{"formula": "Ba4As2S", "sg": "I-42d", "case": "for T = 600 K", "xc": "r2SCAN+rVV10", "a-axis lattice thermal conductivity [W m-1 K-1]": 0.61, "lattice thermal conductivity κl in the b direction [W m-1 K-1]": 0.61, "c-axis lattice thermal conductivity [W m-1 K-1]": 0.63}